At the DFT (r2SCAN) level, BaNd2CoS5 (I4/mcm, no. 140) shows a molar heat capacity at constant volume at 50 K of 71.1 J/(mol K), a molar heat capacity at constant volume at 100 K of 142.2 J/(mol K), a molar heat capacity at constant volume at 200 K of 193.5 J/(mol K), a molar heat capacity at constant volume at 298 K of 208.8 J/(mol K), a molar heat capacity at constant volume at 600 K of 220.5 J/(mol K) and a molar heat capacity at constant volume at 1000 K of 223.2 J/(mol K).
According to r²SCAN+U, CoInTeO6 (P312, no. 149) has a molar heat capacity at constant volume at 50 K of 16.2 J/(mol K), a molar heat capacity at constant volume at 100 K of 53.1 J/(mol K), a molar heat capacity at constant volume at 200 K of 117.0 J/(mol K), a molar heat capacity at constant volume at 298 K of 157.5 J/(mol K), a molar heat capacity at constant volume at 600 K of 203.4 J/(mol K) and a molar heat capacity at constant volume at 1000 K of 216.0 J/(mol K).
According to DFT (r2SCAN), Li3SrMnN3 (R-3, no. 148) has a molar heat capacity at constant volume at 50 K of 15.2 J/(mol K), a molar heat capacity at constant volume at 100 K of 51.2 J/(mol K), a molar heat capacity at constant volume at 200 K of 114.4 J/(mol K), a molar heat capacity at constant volume at 298 K of 148.0 J/(mol K), a molar heat capacity at constant volume at 600 K of 183.2 J/(mol K) and a molar heat capacity at constant volume at 1000 K of 193.6 J/(mol K).
At the r²SCAN+U level, orthorhombic gadolinium orthoferrite (GdFeO3) shows a molar heat capacity at constant volume at 50 K of 15.5 J/(mol K), a molar heat capacity at constant volume at 100 K of 41.5 J/(mol K), a molar heat capacity at constant volume at 200 K of 81.0 J/(mol K), a molar heat capacity at constant volume at 298 K of 100.0 J/(mol K), a molar heat capacity at constant volume at 600 K of 117.5 J/(mol K) and a molar heat capacity at constant volume at 1000 K of 122.0 J/(mol K).
In experiments on GeO2 (P3121), the heat capacity is 52.1 J/(mol K) (hexagonal). According to DFT (r2SCAN), quartz-type germanium dioxide (GeO2) has a molar heat capacity at constant volume at 50 K of 9.6 J/(mol K), a molar heat capacity at constant volume at 100 K of 23.1 J/(mol K), a molar heat capacity at constant volume at 200 K of 41.1 J/(mol K), a molar heat capacity at constant volume at 298 K of 52.2 J/(mol K), a molar heat capacity at constant volume at 600 K of 66.6 J/(mol K) and a molar heat capacity at constant volume at 1000 K of 71.7 J/(mol K).
At the DFT (r2SCAN) level, scandium(III) selenide (Sc2Se3) (Immm, no. 71) shows a molar heat capacity at constant volume at 50 K of 37.0 J/(mol K), a molar heat capacity at constant volume at 100 K of 81.0 J/(mol K), a molar heat capacity at constant volume at 200 K of 110.0 J/(mol K), a molar heat capacity at constant volume at 298 K of 118.0 J/(mol K), a molar heat capacity at constant volume at 600 K of 123.0 J/(mol K) and a molar heat capacity at constant volume at 1000 K of 124.0 J/(mol K).
According to r²SCAN+rVV10, AsO2 (Pnma) has a molar heat capacity at constant volume at 50 K of 10.5 J/(mol K), a molar heat capacity at constant volume at 100 K of 25.2 J/(mol K), a molar heat capacity at constant volume at 200 K of 43.2 J/(mol K), a molar heat capacity at constant volume at 298 K of 54.0 J/(mol K), a molar heat capacity at constant volume at 600 K of 67.5 J/(mol K) and a molar heat capacity at constant volume at 1000 K of 72.0 J/(mol K).
At the DFT (r2SCAN) level, Pb2VO2F5 (P-1, no. 2) shows a molar heat capacity at constant volume at 50 K of 64 J/(mol K), a molar heat capacity at constant volume at 100 K of 123 J/(mol K), a molar heat capacity at constant volume at 200 K of 185 J/(mol K), a molar heat capacity at constant volume at 298 K of 211 J/(mol K), a molar heat capacity at constant volume at 600 K of 237 J/(mol K) and a molar heat capacity at constant volume at 1000 K of 245 J/(mol K).
According to r²SCAN+rVV10, AlPoBr (P2_1/c, no. 14) has a molar heat capacity at constant volume at 50 K of 36.6 J/(mol K), a molar heat capacity at constant volume at 100 K of 51.6 J/(mol K), a molar heat capacity at constant volume at 200 K of 65.4 J/(mol K), a molar heat capacity at constant volume at 298 K of 69.9 J/(mol K), a molar heat capacity at constant volume at 600 K of 73.5 J/(mol K) and a molar heat capacity at constant volume at 1000 K of 74.4 J/(mol K).
At the DFT (r2SCAN) level, BaBiRuO6 (P312, no. 149) shows a molar heat capacity at constant volume at 50 K of 41.4 J/(mol K), a molar heat capacity at constant volume at 100 K of 82.8 J/(mol K), a molar heat capacity at constant volume at 200 K of 144.0 J/(mol K), a molar heat capacity at constant volume at 298 K of 177.3 J/(mol K), a molar heat capacity at constant volume at 600 K of 210.6 J/(mol K) and a molar heat capacity at constant volume at 1000 K of 218.7 J/(mol K).
At the r²SCAN+rVV10 level, Ba4BiSbO (I4mm) shows a molar heat capacity at constant volume at 50 K of 102.9 J/(mol K), a molar heat capacity at constant volume at 100 K of 143.5 J/(mol K), a molar heat capacity at constant volume at 200 K of 164.5 J/(mol K), a molar heat capacity at constant volume at 298 K of 169.4 J/(mol K), a molar heat capacity at constant volume at 600 K of 173.6 J/(mol K) and a molar heat capacity at constant volume at 1000 K of 174.3 J/(mol K).
At the DFT (r2SCAN) level, lithium strontium phosphate (LiSrPO4) (P6_1, no. 169) shows a molar heat capacity at constant volume at 50 K of 21.0 J/(mol K), a molar heat capacity at constant volume at 100 K of 51.8 J/(mol K), a molar heat capacity at constant volume at 200 K of 93.1 J/(mol K), a molar heat capacity at constant volume at 298 K of 118.3 J/(mol K), a molar heat capacity at constant volume at 600 K of 153.3 J/(mol K) and a molar heat capacity at constant volume at 1000 K of 165.9 J/(mol K).
According to DFT (r2SCAN), InMo3Se3 (P6_3/m, no. 176) has a molar heat capacity at constant volume at 50 K of 58.8 J/(mol K), a molar heat capacity at constant volume at 100 K of 112.7 J/(mol K), a molar heat capacity at constant volume at 200 K of 153.3 J/(mol K), a molar heat capacity at constant volume at 298 K of 164.5 J/(mol K), a molar heat capacity at constant volume at 600 K of 172.2 J/(mol K) and a molar heat capacity at constant volume at 1000 K of 173.6 J/(mol K).
At the r²SCAN+U level, Ba2Ni7F18 (P-1, no. 2) shows a molar heat capacity at constant volume at 50 K of 97 J/(mol K), a molar heat capacity at constant volume at 100 K of 270 J/(mol K), a molar heat capacity at constant volume at 200 K of 489 J/(mol K), a molar heat capacity at constant volume at 298 K of 575 J/(mol K), a molar heat capacity at constant volume at 600 K of 645 J/(mol K) and a molar heat capacity at constant volume at 1000 K of 664 J/(mol K).
Experiment gives HgSe (F-43m) a heat capacity of 49.8 J/(mol K) (300 K). At the r²SCAN+rVV10 level, cinnabar-type mercury selenide (HgSe) shows a molar heat capacity at constant volume at 50 K of 28.4 J/(mol K), a molar heat capacity at constant volume at 100 K of 40.0 J/(mol K), a molar heat capacity at constant volume at 200 K of 46.8 J/(mol K), a molar heat capacity at constant volume at 298 K of 48.4 J/(mol K), a molar heat capacity at constant volume at 600 K of 49.6 J/(mol K) and a molar heat capacity at constant volume at 1000 K of 49.8 J/(mol K).
At the DFT (r2SCAN) level, Sr2Sc2(B2O5)(BO3)2 (P-1, no. 2) shows a molar heat capacity at constant volume at 50 K of 49 J/(mol K), a molar heat capacity at constant volume at 100 K of 133 J/(mol K), a molar heat capacity at constant volume at 200 K of 243 J/(mol K), a molar heat capacity at constant volume at 298 K of 308 J/(mol K), a molar heat capacity at constant volume at 600 K of 403 J/(mol K) and a molar heat capacity at constant volume at 1000 K of 443 J/(mol K).
According to DFT (r2SCAN), CaMg2F6 (C2/m) has a molar heat capacity at constant volume at 50 K of 27.0 J/(mol K), a molar heat capacity at constant volume at 100 K of 80.1 J/(mol K), a molar heat capacity at constant volume at 200 K of 153.0 J/(mol K), a molar heat capacity at constant volume at 298 K of 185.4 J/(mol K), a molar heat capacity at constant volume at 600 K of 213.3 J/(mol K) and a molar heat capacity at constant volume at 1000 K of 220.5 J/(mol K).
At the r²SCAN+rVV10 level, AgRh2F12 (P-1, no. 2) shows a molar heat capacity at constant volume at 50 K of 80 J/(mol K), a molar heat capacity at constant volume at 100 K of 159 J/(mol K), a molar heat capacity at constant volume at 200 K of 256 J/(mol K), a molar heat capacity at constant volume at 298 K of 304 J/(mol K), a molar heat capacity at constant volume at 600 K of 352 J/(mol K) and a molar heat capacity at constant volume at 1000 K of 366 J/(mol K).
According to r²SCAN+rVV10, AgCuPSe4 (I-4) has a molar heat capacity at constant volume at 50 K of 70.0 J/(mol K), a molar heat capacity at constant volume at 100 K of 116.2 J/(mol K), a molar heat capacity at constant volume at 200 K of 151.9 J/(mol K), a molar heat capacity at constant volume at 298 K of 163.1 J/(mol K), a molar heat capacity at constant volume at 600 K of 171.5 J/(mol K) and a molar heat capacity at constant volume at 1000 K of 173.6 J/(mol K).
According to r²SCAN+U, Sr2Mn(OH)6 (P21/c) has a molar heat capacity at constant volume at 50 K of 44 J/(mol K), a molar heat capacity at constant volume at 100 K of 112 J/(mol K), a molar heat capacity at constant volume at 200 K of 194 J/(mol K), a molar heat capacity at constant volume at 298 K of 238 J/(mol K), a molar heat capacity at constant volume at 600 K of 294 J/(mol K) and a molar heat capacity at constant volume at 1000 K of 320 J/(mol K).
At the r²SCAN+rVV10 level, ordered CdSe0.8S0.2 (P3m1, no. 156) shows a molar heat capacity at constant volume at 50 K of 21.2 J/(mol K), a molar heat capacity at constant volume at 100 K of 36.0 J/(mol K), a molar heat capacity at constant volume at 200 K of 45.4 J/(mol K), a molar heat capacity at constant volume at 298 K of 47.8 J/(mol K), a molar heat capacity at constant volume at 600 K of 49.4 J/(mol K) and a molar heat capacity at constant volume at 1000 K of 49.6 J/(mol K).
At the DFT (r2SCAN) level, Zn2SiSe4 (I-42m, no. 121) shows a molar heat capacity at constant volume at 50 K of 56.0 J/(mol K), a molar heat capacity at constant volume at 100 K of 107.1 J/(mol K), a molar heat capacity at constant volume at 200 K of 147.7 J/(mol K), a molar heat capacity at constant volume at 298 K of 161.0 J/(mol K), a molar heat capacity at constant volume at 600 K of 170.8 J/(mol K) and a molar heat capacity at constant volume at 1000 K of 172.9 J/(mol K).
According to DFT (r2SCAN), Pr3AsS5Cl2 (Cc) has a molar heat capacity at constant volume at 50 K of 80 J/(mol K), a molar heat capacity at constant volume at 100 K of 166 J/(mol K), a molar heat capacity at constant volume at 200 K of 234 J/(mol K), a molar heat capacity at constant volume at 298 K of 255 J/(mol K), a molar heat capacity at constant volume at 600 K of 270 J/(mol K) and a molar heat capacity at constant volume at 1000 K of 273 J/(mol K).
According to DFT (r2SCAN), Ti3Zn3N (Fd-3m) has a molar heat capacity at constant volume at 50 K of 25.9 J/(mol K), a molar heat capacity at constant volume at 100 K of 81.2 J/(mol K), a molar heat capacity at constant volume at 200 K of 134.4 J/(mol K), a molar heat capacity at constant volume at 298 K of 153.3 J/(mol K), a molar heat capacity at constant volume at 600 K of 168.7 J/(mol K) and a molar heat capacity at constant volume at 1000 K of 172.2 J/(mol K).
At the DFT (r2SCAN) level, FeSeS (P21/c) shows a molar heat capacity at constant volume at 50 K of 6.0 J/(mol K), a molar heat capacity at constant volume at 100 K of 27.3 J/(mol K), a molar heat capacity at constant volume at 200 K of 54.9 J/(mol K), a molar heat capacity at constant volume at 298 K of 64.5 J/(mol K), a molar heat capacity at constant volume at 600 K of 72.0 J/(mol K) and a molar heat capacity at constant volume at 1000 K of 73.8 J/(mol K).
According to r²SCAN+rVV10, In(SeO3)Cl (Pbca, no. 61) has a molar heat capacity at constant volume at 50 K of 29.4 J/(mol K), a molar heat capacity at constant volume at 100 K of 64.2 J/(mol K), a molar heat capacity at constant volume at 200 K of 101.4 J/(mol K), a molar heat capacity at constant volume at 298 K of 120.0 J/(mol K), a molar heat capacity at constant volume at 600 K of 139.8 J/(mol K) and a molar heat capacity at constant volume at 1000 K of 145.8 J/(mol K).
At the r²SCAN+U level, VB2O4 (C2/c, no. 15) shows a molar heat capacity at constant volume at 50 K of 2.8 J/(mol K), a molar heat capacity at constant volume at 100 K of 19.6 J/(mol K), a molar heat capacity at constant volume at 200 K of 60.2 J/(mol K), a molar heat capacity at constant volume at 298 K of 92.4 J/(mol K), a molar heat capacity at constant volume at 600 K of 142.8 J/(mol K) and a molar heat capacity at constant volume at 1000 K of 161.7 J/(mol K).
At the DFT (r2SCAN) level, CuAu-ordered In0.5Ga0.5P (P-4m2, no. 115) shows a molar heat capacity at constant volume at 50 K of 12.0 J/(mol K), a molar heat capacity at constant volume at 100 K of 24.4 J/(mol K), a molar heat capacity at constant volume at 200 K of 39.0 J/(mol K), a molar heat capacity at constant volume at 298 K of 44.4 J/(mol K), a molar heat capacity at constant volume at 600 K of 48.4 J/(mol K) and a molar heat capacity at constant volume at 1000 K of 49.4 J/(mol K).
At the DFT (r2SCAN) level, K2PtS2 (Immm, no. 71) shows a molar heat capacity at constant volume at 50 K of 42.0 J/(mol K), a molar heat capacity at constant volume at 100 K of 79.5 J/(mol K), a molar heat capacity at constant volume at 200 K of 108.0 J/(mol K), a molar heat capacity at constant volume at 298 K of 116.5 J/(mol K), a molar heat capacity at constant volume at 600 K of 122.5 J/(mol K) and a molar heat capacity at constant volume at 1000 K of 124.0 J/(mol K).
According to r²SCAN+U, Ca2W3O8 (Cm) has a molar heat capacity at constant volume at 50 K of 30 J/(mol K), a molar heat capacity at constant volume at 100 K of 90 J/(mol K), a molar heat capacity at constant volume at 200 K of 188 J/(mol K), a molar heat capacity at constant volume at 298 K of 244 J/(mol K), a molar heat capacity at constant volume at 600 K of 299 J/(mol K) and a molar heat capacity at constant volume at 1000 K of 315 J/(mol K).
At the r²SCAN+U level, BaNi(SeO4)2 (R-3, no. 148) shows a molar heat capacity at constant volume at 50 K of 49 J/(mol K), a molar heat capacity at constant volume at 100 K of 109 J/(mol K), a molar heat capacity at constant volume at 200 K of 181 J/(mol K), a molar heat capacity at constant volume at 298 K of 222 J/(mol K), a molar heat capacity at constant volume at 600 K of 272 J/(mol K) and a molar heat capacity at constant volume at 1000 K of 288 J/(mol K).
According to DFT (r2SCAN), Ag2MnSnS4 (Pmn2_1, no. 31) has a molar heat capacity at constant volume at 50 K of 72.0 J/(mol K), a molar heat capacity at constant volume at 100 K of 121.6 J/(mol K), a molar heat capacity at constant volume at 200 K of 169.6 J/(mol K), a molar heat capacity at constant volume at 298 K of 184.8 J/(mol K), a molar heat capacity at constant volume at 600 K of 195.2 J/(mol K) and a molar heat capacity at constant volume at 1000 K of 198.4 J/(mol K).